Calculated properties

crystal	symmetry	case	theory	volumetric change [%]
rhombohedral tetraaluminium tricarbide	-	under 8 GPa	DFT (PBEsol)	-4.339
alpha-elemental bismuth	-	under 1 GPa	DFT (PBEsol)	-2.400
trigonal ordered Ga$_{0.5}$Al$_{0.5}$As	P3m1	under 4 GPa	DFT (PBEsol)	-4.872
magnesite (magnesium carbonate)	R-3c	under 6 GPa	DFT (PBEsol)	-4.775
rhombohedral Ni$_2$PdCo$_2$	R-3m	under 10 GPa	DFT (PBEsol)	-4.004
hexagonal AlTi$_2$N	P6$_3$/mmc	under 10 GPa	DFT (PBEsol)	-5.255
rutile germanium(IV) oxide	P4$_2$/mnm	under 3 GPa	DFT (PBEsol)	-1.287
D022 niobium trialuminide	-	under 10 GPa	DFT (PBEsol)	-6.362
hexagonal lanthanum oxysulphide	P-3m1	under 4 GPa	DFT (PBEsol)	-3.378
greenockite (cadmium monosulfide)	-	under 4.5 GPa	DFT (PBEsol)	-6.129
PbSrZr2O6	P4/mmm	at 6 GPa	DFT (PBE)	-3.537
γ-TiAl	P4/mmm	at 2 GPa	DFT (PBEsol)	-1.591
hcp elemental cadmium	-	under 1 GPa	DFT (PBEsol)	-1.533
delafossite copper indium oxide	-	under 6 GPa	DFT (PBEsol)	-4.422
tetragonal ditantalum silicide	I4/mcm	under 4 GPa	DFT (PBEsol)	-1.682
Nb2AlC MAX phase	P63/mmc	at 2 GPa	DFT (PBEsol)	-1.041